We ran strained cells' levels (r2SCAN, without spin-orbit coupling) on Ta$_{8}$BaO$_{14}$ (space group Pbam) and found that its hole deformation potential Ξ$_{h}$ is 1.4 eV.
We ran strained cells' levels (r2SCAN, without spin-orbit coupling) on BaB$_{2}$Se$_{6}$ (space group Cmce) (temperature: 300, bands: hse06, carriers: holes, doping: 19) and found that its hole deformation potential Ξ$_{h}$ is 1.6 eV.
We ran strained cells' levels (r2SCAN, without spin-orbit coupling) on iron diboride (space group Pnma) and found that its hole deformation potential Ξ$_{h}$ is 0.8 eV.
When AgZn2GaO4 (space group I-42m) is calculated with strained cells' levels (r2SCAN, without spin-orbit coupling), the hole deformation potential Ξ$_{h}$ is 1.8 eV.
We ran strained cells' levels (r2SCAN, without spin-orbit coupling) on MgNaAs (space group P4/nmm) (temperature: 900, bands: hse06, carriers: holes, doping: 19) and found that its hole deformation potential Ξ$_{h}$ is 3.1 eV.
We ran strained cells' levels (r2SCAN, without spin-orbit coupling) on As$_{2}$Te$_{2}$S (space group R$\bar{3}$m) and found that its hole deformation potential Ξ$_{h}$ is 2.6 eV.